DFT results

[r²SCAN] fluorpyromorphite (Pb5(PO4)3F): energy above hull = 0.0 meV/atom, cohesive energy = 4.94 eV/atom, density = 7.08 g/cm³, formation energy with spin-orbit coupling = -2.028 eV/atom
[r2SCAN+rVV10] RbFeZrSe3 [P21/m]: energy above hull = 0.0 meV/atom, cohesive energy = 4.57 eV/atom, density = 5.00 g/cm³
[r²SCAN] K2NaAsO4 [P21/m]: energy above hull = 0.0 meV/atom, cohesive energy = 4.02 eV/atom, density = 3.05 g/cm³
[r²SCAN] K4BaF6 [R-3c, rhombohedral]: energy above hull = 136 meV/atom, cohesive energy = 4.11 eV/atom, density = 2.96 g/cm³
[r2SCAN+rVV10] C7H12CuN5S3 [P2_1/m, monoclinic]: energy above hull = 140 meV/atom, cohesive energy = 4.37 eV/atom, density = 1.85 g/cm³
[r2SCAN+rVV10] C6H14N2O10 [P-1, triclinic]: energy above hull = 348 meV/atom, cohesive energy = 4.24 eV/atom, density = 1.77 g/cm³
[r²SCAN] Cs4Zn2PbSn [Amm2]: energy above hull = 0.0 meV/atom, cohesive energy = 1.71 eV/atom, density = 4.59 g/cm³, formation energy with spin-orbit coupling = -0.248 eV/atom
[r²SCAN] K3CaZn2F9 [P-3m1, trigonal]: energy above hull = 16 meV/atom, cohesive energy = 4.15 eV/atom, density = 3.52 g/cm³